WTa3Si2C6 [P3m1]; MACE-MPA-0 (machine-learned potential); Hill-averaged shear modulus G_H 55.45 GPa; Hill Young's modulus E_H 151.2 GPa; elastic stiffness c11 271.4 GPa; elastic stiffness c12 129.2 GPa; elastic stiffness c13 141.5 GPa; elastic stiffness c33 291.9 GPa
Sr2ScPt4Zn3 [P-4m2]; r²SCAN; σ_abs/V for a small spherical nanoparticle in water at λ = 400–700 nm 22 μm²/μm³; σ_abs/V for a small spherical nanoparticle in water at λ = 700–1350 nm 5.4 μm²/μm³
intermetallic La3CoIn [C2/m]; r²SCAN; closest La–Co contact distance 2.43 Å; nearest-neighbour In–In distance 2.94 Å
TaMoSi2C4 [P3m1], at 4 GPa; HSE; calculated band gap 0.00 eV
intermetallic IrPdCuGa [F-43m]; r²SCAN; unit-cell parameter a 5.994 Å; mass density 13.32 g/cm^3; mean nearest-neighbor separation 2.595 Å; min. Cu–1NN distance 2.595 Å; maximum first-shell bond length around copper 2.595 Å
SnAg3Au3In5 [P3m1]; PET-OMat-S (machine-learned potential); Hill-averaged shear modulus G_H 15.88 GPa; Hill Young's modulus E_H 43.63 GPa; elastic stiffness c11 74.59 GPa; elastic stiffness c12 47.13 GPa; elastic stiffness c13 46.44 GPa; elastic stiffness c33 89.92 GPa
calcium silver tungsten oxide Ca2AgWO6 [P2_1/c]; r²SCAN (remark: has imaginary modes); most imaginary phonon frequency -176 cm-1; max. phonon frequency 798 cm-1
LiRu7N [Amm2]; time-dependent r2SCAN; main EELS peak energy (TDDFT) 30.4 eV